{"compound": "monoclinic SrCaAuO₂Cl", "space_group": "P2/m, no. 10", "method": "SevenNet-l3i5 (machine-learned potential)", "cell volume (Z = 2) [Å³]": 252.7}
{"compound": "monoclinic Al₂S₂ClBr", "space_group": "Cm, no. 8", "method": "rVV10", "volume of the unit cell [Å³]": 300.7, "number of formula units Z": 2}
{"compound": "rhombohedral LiLa₂Th₂Te₅", "space_group": "R3̄m, no. 166", "method": "r2SCAN+rVV10", "unit-cell volume (hexagonal axes) [Å³]": 948.6, "number of formula units Z": 3}
{"compound": "tetragonal BaCaMn₂O₆", "space_group": "P4/mmm, no. 123", "method": "PET-OMat-S (machine-learned potential)", "remark": "not the ground state", "unit-cell volume [Å³]": 119.2, "number of formula units Z": 1}